Calculated properties

We ran r2SCAN on the 99Ru Mössbauer spectrum of Co4 Ga5 Ru1 in P4/mmm and found that its Ru isomer shift relative to Ru metal is -0.56 mm/s, its electric quadrupole interaction parameter eQV_zz for ruthenium is -0.30 mm/s, its Ru-site V_zz is -3.83 ×10²¹ V/m² and its EFG asymmetry parameter η at the Ru site is 0.82. We ran r2SCAN+rVV10 on the 99Ru Mössbauer spectrum of Br2 C3 O3 Ru1 in C2/m and found that its Ru isomer shift relative to Ru metal is -0.11 mm/s, its electric quadrupole interaction parameter eQV_zz for ruthenium is -0.37 mm/s, its Ru-site V_zz is -4.77 ×10²¹ V/m² and its EFG asymmetry parameter η at the Ru site is 0.05. We ran r2SCAN on the 99Ru Mössbauer spectrum of Mg1 Nb1 Ru2 in Fm-3m and found that its Ru isomer shift relative to Ru metal is -0.16 mm/s and its electric quadrupole interaction parameter eQV_zz for ruthenium is 0.00 mm/s. We ran r2SCAN on the 99Ru Mössbauer spectrum of Ba3Fe2RuO9 in P63mc and found that its Ru isomer shift relative to Ru metal is 0.20 mm/s, its electric quadrupole interaction parameter eQV_zz for ruthenium is -0.40 mm/s, its Ru-site V_zz is -5.16 ×10²¹ V/m² and its EFG asymmetry parameter η at the Ru site is 0.00. We ran r2SCAN on the 99Ru Mössbauer spectrum of Mn2 Ru1 Se4 in C2/m and found that its Ru isomer shift relative to Ru metal is -0.64 mm/s, its electric quadrupole interaction parameter eQV_zz for ruthenium is -0.27 mm/s, its Ru-site V_zz is -3.48 ×10²¹ V/m² and its EFG asymmetry parameter η at the Ru site is 0.14. When the 99Ru Mössbauer spectrum of Ga3 Ru1 Y1 in Pm-3m is calculated with r2SCAN, the Ru isomer shift relative to Ru metal is -0.42 mm/s, the electric quadrupole interaction parameter eQV_zz for ruthenium is 0.22 mm/s, the Ru-site V_zz is 2.90 ×10²¹ V/m² and the EFG asymmetry parameter η at the Ru site is 0.00. When the 99Ru Mössbauer spectrum of In4 Ru1 Y1 in Pmma is calculated with r2SCAN, the Ru isomer shift relative to Ru metal is -0.54 mm/s, the electric quadrupole interaction parameter eQV_zz for ruthenium is -0.06 mm/s, the Ru-site V_zz is -0.79 ×10²¹ V/m² and the EFG asymmetry parameter η at the Ru site is 0.82.